Sr2LaRuO6 (R-3, no. 148) by PBE0 (remark: not the ground state) → total magnetic moment 3.0 μB/formula unit
CeNbO4 (I41/a) by DFT (PBEsol) → magnetic moment 1.00 μB per formula unit
Ti3RhN (Cmcm, no. 63) by DFT (r2SCAN) → net moment 0.00 μB/formula unit
CsAuSe4 (C2/m, no. 12) by r2SCAN+rVV10 → net magnetic moment 0.00 μB/formula unit
Hg2Zn2(SO4)3 (R-3c, no. 167) by r2SCAN+rVV10 → total spin moment 0.00 μB per formula unit
Ga4SnSb2Te (I-42m, no. 121) by r2SCAN+rVV10 → magnetic moment 0.00 μB/formula unit
V2NiRh9 (P4/mmm, no. 123) by DFT (r2SCAN) → total magnetic moment per formula unit 0.00 μB
Cu2SnGeO6 (R3, no. 146) by DFT (r2SCAN) (remark: another spin order may be lower) → total magnetization per formula unit 2.0 Bohr magnetons
CoNiGaAs (Pmn2_1, no. 31) by DFT (r2SCAN) → net magnetisation 0.00 μB per formula unit
Cs2AuICl6 (P2_1/c, no. 14) by r2SCAN+rVV10 → magnetic moment 0.00 μB per formula unit
Sr3Cu3Zn (R3m, no. 160) by DFT (r2SCAN) → total magnetic moment per formula unit 0.00 μB
Ba2GaGeP (P2_1/m, no. 11) by DFT (r2SCAN) → magnetic moment 0.00 μB per formula unit
LaMg3Ir (P2_1/m, no. 11) by r2SCAN+rVV10 → net magnetic moment 0.00 μB/formula unit
LaAuTe2 (Pbcm) by DFT (r2SCAN) → magnetic moment 0.00 μB per formula unit
CsTlMnO2 (C2/m, no. 12) by DFT (r2SCAN) → total magnetic moment per formula unit 0.00 μB
MnMoPtNi (Pmmm, no. 47) by PBEsol+SOC (remark: doubtful; another spin order may be lower) → magnetic moment 1.12 μB/formula unit